ordered In0.6Ga0.4As0.2Sb0.8 in Imm2, No. 44
functional: DFT-PBEsol
ΔE_f: -0.09 eV/atom

intermetallic Y2PtAl3 in R-3m, No. 166
functional: DFT (LDA)
ΔE_f: -0.83 eV/atom

BBi in P-1, No. 2
functional: r²SCAN+rVV10
ΔE_f: 0.06 eV/atom

B2Nb3Si2 in Immm, No. 71
functional: DFT-r2SCAN
ΔE_f: -0.56 eV/atom

barium titanium sulfide (BaTiS3) in Cc, No. 9
functional: DFT-r2SCAN
ΔE_f: -1.95 eV/atom

iridium silicide (IrSi) in P4/nmm, No. 129
functional: PET-OMat-S (machine-learned potential)
ΔE_f: -0.48 eV/atom
experiment: IrSi (Pnma): formation enthalpy = -134 kJ/mol (298 K)

calcium palladium antimonide (Ca2Pd3Sb4) in I4/mmm, No. 139
functional: DFT-r2SCAN
ΔE_f: -0.77 eV/atom

ordered RbMg0.5Cd0.5Cl3 in R-3m, No. 166
functional: r²SCAN+rVV10
ΔE_f: -2.05 eV/atom

LaHfAs2 in R-3m
functional: DFT-HSE06
ΔE_f: -1.47 eV/atom

magnesium silicide (Mg2Si) in Fm-3m, No. 225
functional: DFT-r2SCAN
ΔE_f: -0.20 eV/atom
experiment: formation enthalpy = -63.59 kJ/mol (cubic)

zinc manganese aluminum selenide (ZnMnAl4Se8) in P-4, No. 81
functional: DFT-r2SCAN
ΔE_f: -1.00 eV/atom

intermetallic V4Mn in I4/m, No. 87
functional: PET-OMat-S (machine-learned potential)
ΔE_f: -0.14 eV/atom